Simulation summary

OsV2 (P-3m1) by SevenNet-l3i5 (machine-learned potential) => volume of the conventional unit cell (Z = 2) 82.65 Å³
AlLiZn (P4mm) by PET-MAD-S 1.6 (machine-learned potential) => conventional cell volume (3 atoms) 49.91 Å³, volume per atom 16.64 Å³
Y6ZnSi2 (Immm) by DFT (r2SCAN) => unit cell volume (Z = 4) 932.4 Å³
AlTa6Ge (C2) by DFT (PBE) => unit cell volume 566.1 Å³, number of atoms in the cell 32
(NH4)2RuCl6 (Fm-3m) by r2SCAN+rVV10 => unit-cell volume (68 atoms) 916.0 Å³, volume per atom 13.47 Å³
Nb3Ge5 (I4/mcm) by DFT (r2SCAN) => cell volume (Z = 4) 549.8 Å³
tetragonal ZrSrO3 (I4/mcm) by rigid-ion Morse (force field) => unit-cell volume 282.4 Å³, number of formula units Z 4
Au3Li3H4F2 (Cm) by hybrid DFT (HSE06) => volume of the conventional unit cell 283.3 Å³, number of formula units Z 2
Sr2IrZnC (P4/mmm) by DFT-LDA => volume of the conventional unit cell (5 atoms) 105.4 Å³, volume per atom 21.08 Å³
Zn5Er (P6_3/mmc) by DFT (r2SCAN) => volume of the conventional unit cell 589.0 Å³, number of formula units Z 6
Mo4SrO12 (Im-3m) by r2SCAN+U => unit cell volume 451.9 Å³, number of atoms in the cell 34
BaIn2Sb (P4mm) by AM05 => conventional cell volume 130.2 Å³, number of formula units Z 1, volume per atom 32.55 Å³
RuW (Pmma) by vdW-DF3-opt1 => cell volume 58.65 Å³, number of atoms in the cell 4
BaSrHf2O6 (Fm-3m) by DFT (PBE) => unit cell volume 586.7 Å³, number of formula units Z 4, volume per atom 14.67 Å³
tetragonal Al3Zr by r2SCAN0 => volume of the conventional unit cell 273.4 Å³, number of atoms in the cell 16
Pd2Ni2VHf2As4 (Pm) by DFT (r2SCAN) => cell volume (11 atoms) 179.0 Å³